Computed values

formula; symmetry; system; method; remark; result
VRu2Si; Fm-3m; at 10 GPa; LAK; not the ground state; magnetic moment 0.3 μB per atom
Ba2HfIrO6; R-3m; -; r2SCAN; -; "T_Curie 214 K; mean-field ordering temperature 308 K; Curie-Weiss temperature θ_CW 272 K; magnon bandwidth W 272 meV"